Computed values

With r2SCAN, we obtain for Sr₂AuIn₂ (C2/m, no. 12) a volume per atom of 30.3 Å³ per atom. With r2SCAN+rVV10, we obtain for Cs₂Sn₂ICl₅ (Amm2, no. 38) a volume per atom of 36.2 Å³ per atom. With HSE06, we obtain for La₂CdCuSi₂ (P6̄m2, no. 187) a volume per atom of 23.3 Å³ per atom. Calculations on In₃SbSe₂ (I4/mmm, no. 139) with r2SCAN+rVV10 yield a volume per atom of 25.7 Å³ per atom. With LDA, we obtain for CoNi2Ga (P4/mmm) a volume per atom of 10.6 Å³ per atom. Calculations on Nb₂Pt (I4/mcm, no. 140) (under 6 GPa pressure) with PET-MAD-S 1.6 (machine-learned potential) yield a volume per atom of 17.3 Å³ per atom. With r2SCAN+rVV10, we obtain for Na₂BaTe (I4/mmm, no. 139) a volume per atom of 41.5 Å³ per atom. Calculations on MnCo₂Al₄ (R3̄m, no. 166) with PBEsol yield a volume per atom of 13.1 Å³ per atom.